DFT results

Within a learned potential, harmonic, on a structure that the potential relaxed and DFT didn't, CrNbO4 in P-1 is found to have an ω_upper/ω_lower of the lowest phonon gap (MLIP, 1 if none) of 1, a ZPE (MLIP) of 75.4 meV/atom and a S_vib (298 K, MLIP) of 93.6 J/(mol K). tetragonal C5NbZr4 in I4/mmm, No. 139 was studied in r2SCAN, where its constant-volume heat capacity (Cv, 50 K) equals 18 J/(mol K), its constant-volume heat capacity (Cv, 100 K) equals 68 J/(mol K), its constant-volume heat capacity (Cv, 200 K) equals 145 J/(mol K), its constant-volume heat capacity (Cv, 298 K) equals 188 J/(mol K), its constant-volume heat capacity (Cv, 600 K) equals 231 J/(mol K) and its constant-volume heat capacity (Cv, 1000 K) equals 242 J/(mol K). orthorhombic O4SbSc in Cmmm, No. 65 was studied in r2SCAN, where its lattice vibrational entropy at 50 K equals 3.6 J/(mol K), its lattice vibrational entropy at 100 K equals 18.0 J/(mol K), its lattice vibrational entropy at 200 K equals 58.8 J/(mol K), its lattice vibrational entropy at 298 K equals 97.8 J/(mol K), its lattice vibrational entropy at 600 K equals 185.4 J/(mol K) and its lattice vibrational entropy at 1000 K equals 257.4 J/(mol K). Experiment gives Al4Mg2O18Si5 (Cccm) a standard entropy of 407.2 J/(mol K) (cordierite, 298.15 K). low cordierite Al4Mg2O18Si5 was studied in r2SCAN, where its lattice vibrational entropy at 50 K equals 17 J/(mol K), its lattice vibrational entropy at 100 K equals 81 J/(mol K), its lattice vibrational entropy at 200 K equals 246 J/(mol K), its lattice vibrational entropy at 298 K equals 403 J/(mol K), its lattice vibrational entropy at 600 K equals 783 J/(mol K) and its lattice vibrational entropy at 1000 K equals 1116 J/(mol K). Within r2SCAN+rVV10, hexagonal CuKTe in P6_3/mmc, No. 194 is found to have a constant-volume heat capacity (Cv, 50 K) of 34.8 J/(mol K), a constant-volume heat capacity (Cv, 100 K) of 58.8 J/(mol K), a constant-volume heat capacity (Cv, 200 K) of 70.2 J/(mol K), a constant-volume heat capacity (Cv, 298 K) of 72.6 J/(mol K), a constant-volume heat capacity (Cv, 600 K) of 74.4 J/(mol K) and a constant-volume heat capacity (Cv, 1000 K) of 74.7 J/(mol K). Within PBEsol+DMFT, orthorhombic NiSi2Y2Zn in Pmm2, No. 25 is found to have a Sommerfeld parameter γ of 8.652 mJ/(mol K²). Ag3Sn alloyed with Zn at 9 of 18 Ag positions and Bi at 1 of 6 Sn positions was studied in r2SCAN (remark: it fails the test of stability), where its volume change relative to the constituent elements equals -0.750 %, its heat of formation equals 0.0649 eV/atom and its energy above the convex hull of competing phases equals 0.089 eV/atom. Within r2SCAN, monoclinic H4N2Sr in P2_1/c, No. 14 is found to have a constant-volume heat capacity (Cv, 50 K) of 23.8 J/(mol K), a constant-volume heat capacity (Cv, 100 K) of 51.1 J/(mol K), a constant-volume heat capacity (Cv, 200 K) of 85.4 J/(mol K), a constant-volume heat capacity (Cv, 298 K) of 102.9 J/(mol K), a constant-volume heat capacity (Cv, 600 K) of 124.6 J/(mol K) and a constant-volume heat capacity (Cv, 1000 K) of 139.3 J/(mol K). Measurements on Ca3Al (amorphous) find a Sommerfeld coefficient of 2.54 ×10⁻⁴ k_B/K per atom (low-temperature specific heat) and a density of 1.8 g/cm³. Within r2SCAN, Ca3Al in Cmcm is found to have a hull distance of 45 meV/atom, a cohesive energy (E_coh) of 2.58 eV per atom, a DOS at the Fermi level of 0.52 per eV per atom, a bare electronic specific heat coefficient γ of 4.88 mJ/(mol K²) and a calculated density of 1.75 g/cm3. Within PBEsol+DMFT, Sc4Co2Au in R-3m is found to have a Sommerfeld parameter γ of 8.827 mJ/(mol K²). When CrN (Fm-3m) is measured, the standard entropy is 37.7 J/(mol K) (298 K). Within r2SCAN, hexagonal CrN in P6_3/mmc, No. 194 is found to have a lattice vibrational entropy at 50 K of 0.4 J/(mol K), a lattice vibrational entropy at 100 K of 3.4 J/(mol K), a lattice vibrational entropy at 200 K of 15.0 J/(mol K), a lattice vibrational entropy at 298 K of 27.2 J/(mol K), a lattice vibrational entropy at 600 K of 55.8 J/(mol K) and a lattice vibrational entropy at 1000 K of 79.8 J/(mol K). orthorhombic ordered Sn0.5Ge0.5S in Pmm2, No. 25 was studied in r2SCAN, where its hull distance equals 141 meV/atom, its cohesive energy (E_coh) equals 3.52 eV per atom, its DOS at the Fermi level equals 0.02 per eV per atom, its bare electronic specific heat coefficient γ equals 0.10 mJ/(mol K²), its calculated density equals 4.56 g/cm3 and its formation energy with SOC equals -0.253 eV per atom. Within r2SCAN, rhombohedral AcO12Pu3Tl2 in R-3m, No. 166 is found to have a lattice vibrational entropy at 50 K of 95 J/(mol K), a lattice vibrational entropy at 100 K of 207 J/(mol K), a lattice vibrational entropy at 200 K of 392 J/(mol K), a lattice vibrational entropy at 298 K of 531 J/(mol K), a lattice vibrational entropy at 600 K of 814 J/(mol K) and a lattice vibrational entropy at 1000 K of 1035 J/(mol K). Within PBEsol+DMFT, cubic AlNiRuZr in F-43m, No. 216 is found to have a Sommerfeld parameter γ of 8.132 mJ/(mol K²). Within PBEsol+DMFT, tetragonal Co6CuTa in P4/mmm, No. 123 (+3% uniaxial strain along [001], other dimensions held) is found to have a Sommerfeld parameter γ of 89.68 mJ/(mol K²). Within r2SCAN, hexagonal La6NiSn2 in P-62m, No. 189 is found to have a hull distance of 27 meV/atom, a cohesive energy (E_coh) of 4.41 eV per atom, a DOS at the Fermi level of 0.82 per eV per atom, a bare electronic specific heat coefficient γ of 17.46 mJ/(mol K²), a calculated density of 6.66 g/cm3 and a formation energy with SOC of -0.549 eV per atom.